{"formula": "Pb2OS", "sg": "P-4m2", "xc": "rVV10", "conventional cell volume (4 atoms) [Å³]": 94.54, "volume per atom [Å³]": 23.64}
{"formula": "SnSiF6", "sg": "R-3m", "xc": "r²SCAN+rVV10", "conventional cell volume (hexagonal axes) [Å³]": 278.4, "number of formula units Z": 3, "volume per atom [Å³]": 11.60}
{"formula": "Nb2W2O11", "sg": "R-3m, no. 166", "xc": "HSE06+D3", "conventional cell volume (hexagonal axes, 45 atoms) [Å³]": 703.1, "volume per atom [Å³]": 15.62}
{"formula": "Cs2PdHgI5Cl", "sg": "Fmm2, no. 42", "xc": "PW91", "conventional cell volume [Å³]": 1667, "number of formula units Z": 4}
{"formula": "MgZr", "sg": "P-3m1, no. 164", "xc": "TM", "conventional cell volume [Å³]": 91.23, "number of formula units Z": 2}
{"formula": "Mn3NiP4O16", "sg": "Pm, no. 6", "xc": "PBE+U", "conventional cell volume [Å³]": 282.2, "number of atoms in the cell": 24}
{"formula": "Li3Tl", "sg": "Fm-3m, no. 225", "xc": "r2SCAN meta-GGA", "conventional cell volume (16 atoms) [Å³]": 292.9}
{"formula": "InAlSb2", "sg": "P-4m2, no. 115", "xc": "r2SCAN meta-GGA", "conventional cell volume [Å³]": 128.9, "number of formula units Z": 1}
{"formula": "NbTa5Mo6", "sg": "Immm", "xc": "PET-MAD-S 1.6 (machine-learned potential)", "conventional cell volume (Z = 2) [Å³]": 403.0}
{"formula": "FeCo4Pd3Pt2", "sg": "Pmmm, no. 47", "xc": "EAM (force field)", "conventional cell volume [Å³]": 130.3, "number of atoms in the cell": 10, "volume per atom [Å³]": 13.03}
{"formula": "Mn6Pt5Cu", "sg": "Pmmm, no. 47", "xc": "DFT (PBE)", "conventional cell volume [Å³]": 177.5, "number of atoms in the cell": 12, "volume per atom [Å³]": 14.79}
{"formula": "CsCO3", "sg": "R-3c", "xc": "SevenNet-l3i5 (machine-learned potential)", "conventional cell volume (hexagonal axes, Z = 6) [Å³]": 730.1}
{"formula": "IrPdO4", "sg": "Cmmm, no. 65", "xc": "HSE06 hybrid DFT", "conventional cell volume (12 atoms) [Å³]": 126.3}
{"formula": "Rb2TlGaSe6", "sg": "Cm, no. 8", "xc": "MS1", "conventional cell volume (20 atoms) [Å³]": 629.6, "volume per atom [Å³]": 31.48}
{"formula": "Ca2Rh2Sn", "sg": "C2/c", "xc": "r2SCAN meta-GGA", "conventional cell volume (20 atoms) [Å³]": 443.0, "volume per atom [Å³]": 22.15}
{"formula": "Pb3CdTe4", "sg": "C2/m, no. 12", "xc": "DFT (PBEsol)", "conventional cell volume (16 atoms) [Å³]": 507.9}
{"formula": "MgYRh4", "sg": "F-43m", "xc": "DFT (PBEsol)", "conventional cell volume [Å³]": 394.9, "number of atoms in the cell": 24, "volume per atom [Å³]": 16.46}
{"formula": "IrCo2PdSi4", "sg": "Pm, no. 6", "xc": "MACE-MPA-0 (machine-learned potential)", "conventional cell volume (Z = 1) [Å³]": 105.2, "volume per atom [Å³]": 13.15}
{"formula": "Cu2SnHfO4", "sg": "Cm, no. 8", "xc": "DFT-LDA", "conventional cell volume [Å³]": 207.5, "number of formula units Z": 2, "volume per atom [Å³]": 12.97}
{"formula": "LiAlSi2O6", "sg": "C2/c", "xc": "DFT (PBEsol)", "conventional cell volume (40 atoms) [Å³]": 392.0}
{"formula": "Hf2TiS6", "sg": "P-31m, no. 162", "xc": "r²SCAN+rVV10", "conventional cell volume [Å³]": 192.3, "number of atoms in the cell": 9}
{"formula": "RbGaBiH", "sg": "P3m1, no. 156", "xc": "optB88-vdW", "conventional cell volume [Å³]": 113.3, "number of atoms in the cell": 4}
{"formula": "BaPtZn2", "sg": "R-3m, no. 166", "xc": "TM", "conventional cell volume (hexagonal axes, 12 atoms) [Å³]": 278.5}
{"formula": "Cd2Mg4S5Se", "sg": "R3m, no. 160", "xc": "HSE06 hybrid DFT", "conventional cell volume (hexagonal axes, 36 atoms) [Å³]": 870.8}
{"formula": "In4Sn", "sg": "R-3m, no. 166", "xc": "r²SCAN+rVV10", "conventional cell volume (hexagonal axes, Z = 3) [Å³]": 390.5}
{"formula": "ordered GaP0.5Sb0.5", "sg": "P-4m2, no. 115", "xc": "SevenNet-l3i5 (machine-learned potential)", "conventional cell volume (4 atoms) [Å³]": 99.75}
{"formula": "Zr2Mn2In", "sg": "Cmmm, no. 65", "xc": "r2SCAN meta-GGA", "conventional cell volume (Z = 2) [Å³]": 196.8}
{"formula": "AlGaS2Se", "sg": "Cm, no. 8", "xc": "BEEF-vdW", "conventional cell volume [Å³]": 237.5, "number of formula units Z": 2, "volume per atom [Å³]": 23.75}
{"formula": "Sc3Ru2Au", "sg": "P4/mmm, no. 123", "xc": "r2SCAN meta-GGA", "conventional cell volume [Å³]": 103.2, "number of formula units Z": 1}
{"formula": "Heusler MnIr2Al", "sg": "Fm-3m, no. 225", "xc": "PET-OMat-S (machine-learned potential)", "conventional cell volume (16 atoms) [Å³]": 221.9}
{"formula": "Ag2NiTeO5", "sg": "C2/m", "xc": "r²SCAN+U", "conventional cell volume (36 atoms) [Å³]": 499.7, "volume per atom [Å³]": 13.88}
{"formula": "Au7Cu", "sg": "C2/m, no. 12", "xc": "DFT (PBEsol)", "conventional cell volume (16 atoms) [Å³]": 266.8, "volume per atom [Å³]": 16.67}